r2SCAN with HSE06 band edges gives H in an interstitial position (H_i) in CaGa2P2 [P63/mmc, #194] (at the defect's most favorable μ limit) a ΔHf (EF = E_VBM + Eg/2) of 1.42 eV.

r2SCAN, from the Fermi surface gives KBa3Ti2Ta2O12 [P-4m2] an average plasma frequency ωp of 2.47 eV.

HSE predicts that Fr2NbOF5 [I4mm, #107] has a computed minimum direct band gap of 6.30 eV, a computed Eg^SOC of 6.15 eV and a computed minimum direct band gap with spin-orbit coupling of 6.15 eV.

r2SCAN+rVV10 with HSE06 band edges gives a Dy dopant on a Sb site (Dy_Sb) in Sb2Te3 [C2/m, #12] (Wyckoff position 4i (0.24, 0, 0.68), at the chemical potential limit that most favours the defect) a formation energy E_f of the defect with charge +2 for a Fermi level at the top of the valence band of 0.19 eV, a formation energy E_f of the defect with charge 0 for a Fermi level at the top of the valence band of 0.20 eV, a formation energy E_f of the defect with charge -1 for a Fermi level at the top of the valence band of 1.08 eV and a formation energy E_f of the defect with charge -2 for a Fermi level at the top of the valence band of 1.53 eV.

GGA-PBEsol predicts that Fe2Co3Pd [P4mm, #99] has a lowest q = 0 optical phonon frequency ν_opt (minus sign if imaginary) of 103.6 cm⁻¹.

r²SCAN gives CrMnAl [I4mm, #107] (remark: elastically unstable) a mass per unit volume of 5.28 g/cc.

r2SCAN+U predicts that SrLaCrO4 [I4mm, #107] (for T = 600 K) has a phonon thermal conductivity of 3.1 W m-1 K-1, a lattice thermal conductivity without isotope scattering of 3.1 W m-1 K-1, a κL at 100 nm grain size of 2.5 W m-1 K-1, a lattice contribution to the thermal diffusivity of 1.0 mm²/s, a heat capacity at constant volume (Cv) of 2.94 MJ/(m³ K) and a specific-heat-weighted anharmonic phonon linewidth in percent of frequency of 6.8.

GGA-PBEsol predicts that YAg2Zn2 [I4/mmm, #139] (+1.2% equibiaxial strain in (110)) has a lowest q = 0 optical phonon frequency ν_opt (minus sign if imaginary) of 95.29 cm⁻¹.

r2SCAN+U gives Na2SrPuBr8 [P2/m, #10] a Vzz at the Na nucleus of 0.59 ×10²¹ V/m², an electric field gradient asymmetry η at the sodium nucleus of 0.17, an absolute value of eQV_zz/h at the sodium nucleus of 1.49 MHz, a highest pure quadrupole resonance frequency of sodium of 0.749 MHz, a Vzz at the Sr nucleus of -7.72 ×10²¹ V/m² and an electric field gradient asymmetry η at the strontium nucleus of 0.58.

HSE gives the (110) surface of ZnAs2 [P21/c, #14] (2 Zn termination above As, from the bulk band edges) a surface electron affinity χ of 3.78 eV.

r²SCAN predicts that LiFeAs [I-4m2, #119] has a magnetic moment of 0.00 Bohr magnetons per atom.

HSE gives Ba4Sc3NpO12 [Im-3m, #229] a computed Eg of 0.98 eV.

r²SCAN predicts that Ag6Sn [R-3m, #166] has a density of states at the Fermi level of 0.25 per eV per atom.

r²SCAN gives Er2Ni2Ga [Immm, #71] a shear modulus of elasticity of 40.7 GPa, a Young's modulus of elasticity of 108 GPa, a Poisson's ratio σ of 0.33, a mass per unit volume of 9.81 g/cc, a K of 104 GPa and a universal anisotropy index A^U of 0.68.

r²SCAN predicts that Ag2ZrIn [Fm-3m, #225] has a per-atom electron population of the occupied Ag(4d) states of 9.7, a centre of gravity of the occupied Ag 4d states with respect to the Fermi energy of -5.80 eV, a per-atom electron population of the occupied Zr(4d) states of 3.2, a centre of gravity of the occupied Zr 4d states with respect to the Fermi energy of -2.46 eV, a per-atom electron population of the occupied In(5s) states of 1.2 and a centre of gravity of the occupied In 5s states with respect to the Fermi energy of -6.79 eV.

r2SCAN + SOC gives Co6AlSi [P4/mmm, #123] a spin magnetization of 1.20 T.

GGA-PBEsol predicts that CrSbF6 [R-3, #148] (+4.5% [1-100]/[0001] shear strain) has a magnetic moment of 0.38 Bohr magnetons per atom.

HSE06 + SOC predicts that holes in HfTi2Pt4Sb4 [I-42m] has a maximum power factor divided by relaxation time at 300 K with a Seebeck coefficient magnitude of at least 100 μV/K of 16 ×10¹⁰ W/(m K² s).

GGA-PBEsol gives the (110) surface of CaYPt2 [Fm-3m, #225] (9.7 Å slab) a work function Φ of 3.13 eV.

r²SCAN predicts that DyMoO4Cl [C2/m, #12] has a stiffness coefficient c46 of 4.2 GPa.

r²SCAN gives CuZn6Al2 [C2/m, #12] a CIE L* of 90, a redness (a*) of -2, a colour coordinate b* of -1 and a CIE 1976 a,b chroma of 2.

r²SCAN predicts that CoBe12 [I4/mmm, #139] has a density of states at the Fermi level of 0.15 per eV per atom.

r²SCAN predicts that AgSn2GeSe4 [P2/m, #10] has an electronic density of states N(EF) with SO coupling of 0.29 per eV per atom.

r²SCAN gives V5Ir4Pt [P4/mmm, #123] an electronic density of states N(EF) with SO coupling of 1.00 per eV per atom and an E_coh with spin-orbit coupling of 5.96 eV atom⁻¹.